DFT results

| Formula | Symmetry | Method | Result |
|---|---|---|---|
| RhPd₂Ag | R-3m | r²SCAN | resistivity × MFP, worst axis 11.2 ×10⁻¹⁶ Ω m²; spin polarization P of the electric current 6 % |
| Mg₂CuAg | P4/mmm | r²SCAN | resistivity × MFP, worst axis 9.61 ×10⁻¹⁶ Ω m² |